CaNi4Ga [Cmmm] by DFT-r2SCAN → energy above the convex hull 0.0 meV per atom, cohesive energy 4.21 eV atom⁻¹, density of states at the Fermi energy 0.66 per eV per atom, unenhanced Sommerfeld coefficient γ 9.30 mJ/(mol K²), ρ 6.87 g/cm³
PdPt2Au9 [P4/mmm] by DFT-r2SCAN → energy above the convex hull 24 meV per atom, cohesive energy 3.86 eV atom⁻¹, density of states at the Fermi energy 0.35 per eV per atom, unenhanced Sommerfeld coefficient γ 10.0 mJ/(mol K²), ρ 18.59 g/cm³, formation energy with SOC -0.010 eV atom⁻¹
lanthanum monosilicide (LaSi) [Cmcm] by r2SCAN, harmonic, at constant volume → constant-volume heat capacity at 298 K (r2SCAN, harmonic approximation) 46.8 J/(mol K)
OsPdAs [F-43m] by PBEsol+DMFT → coefficient of the T-linear term in the electronic heat capacity 3.036 mJ/(mol K²)
Cr7Al [I4/mmm] by PBEsol+DMFT → coefficient of the T-linear term in the electronic heat capacity 15.072 mJ/(mol K²)
NbRhIrZn [I-4m2] by DFT-r2SCAN → energy above the convex hull 0.0 meV per atom, cohesive energy 5.71 eV atom⁻¹, density of states at the Fermi energy 0.32 per eV per atom, unenhanced Sommerfeld coefficient γ 3.04 mJ/(mol K²), ρ 12.8 g/cm³, formation energy with SOC -0.588 eV atom⁻¹
TiCr3C2N2 [C2/m], on the lattice of HfCr3C2N2 by PBEsol+DMFT → coefficient of the T-linear term in the electronic heat capacity 13.312 mJ/(mol K²)
MgRu5Ga6 [Immm] by DFT-r2SCAN → energy above the convex hull 0.0 meV per atom, cohesive energy 4.54 eV atom⁻¹, density of states at the Fermi energy 0.21 per eV per atom, unenhanced Sommerfeld coefficient γ 5.9 mJ/(mol K²), ρ 9.45 g/cm³
MgAu6Zn5 [Immm] by DFT-r2SCAN → energy above the convex hull 8 meV per atom, cohesive energy 2.76 eV atom⁻¹, density of states at the Fermi energy 0.22 per eV per atom, unenhanced Sommerfeld coefficient γ 6.2 mJ/(mol K²), ρ 13.35 g/cm³, formation energy with SOC -0.297 eV atom⁻¹
Y2NiZn [Amm2] by PBEsol+DMFT → coefficient of the T-linear term in the electronic heat capacity 9.468 mJ/(mol K²)
RhNi3Pd2 [P4/mmm] by PBEsol+DMFT → coefficient of the T-linear term in the electronic heat capacity 33.222 mJ/(mol K²)
Pt2SnO6 [C2/m] by r2SCAN+rVV10 → constant-volume heat capacity (Cv, 50 K) 23.4 J/(mol K), constant-volume heat capacity (Cv, 100 K) 53.1 J/(mol K), constant-volume heat capacity (Cv, 200 K) 116.1 J/(mol K), constant-volume heat capacity (Cv, 298 K) 159.3 J/(mol K), constant-volume heat capacity (Cv, 600 K) 204.3 J/(mol K), constant-volume heat capacity (Cv, 1000 K) 216.9 J/(mol K)